DFT results

Q: What does r²SCAN give for Hf2FeCo3 intermetallic (No. 166)?
A: The reflectance at 450 nm is 58 %, the reflectance at 550 nm is 59 %, the reflectance at 633 nm is 61 % and the reflectance at 650 nm is 61 %.